DFT results

Formula & Space group & Functional & Result \\
\hline
Mo3Mn3IrPt & Pm & PET-OMat-S (machine-learned potential) & volume of the conventional unit cell (Z = 1) 109.2 Å³ \\
CrIrGa & #156 & MACE-MPA-0 (machine-learned potential) & unit cell volume 82.71 Å³; number of atoms in the cell 6 \\
FePd2Cu & P4/mmm & EAM (force field) & unit cell volume 53.62 Å³; number of atoms in the cell 4 \\
SrPt$_{4}$O$_{8}$ & #166 & r²SCAN & unit cell volume (hexagonal axes, 39 atoms) 609.1 Å³ \\
Cu$_{3}$ZnFe$_{8}$O$_{16}$ & #115 & r²SCAN+U & cell volume (28 atoms) 299.0 Å³ \\
ScMn2Pd8 & C2/m & r²SCAN & cell volume V (Z = 2) 335.1 Å³; volume per atom 15.23 Å³ \\
CoP & Pnma & PBEsol & conventional cell volume (Z = 4) 88.44 Å³ \\
Ga3AlAs3Sb & Pmm2 & PBEsol & cell volume V 192.7 Å³; number of atoms in the cell 8; volume per atom 24.08 Å³ \\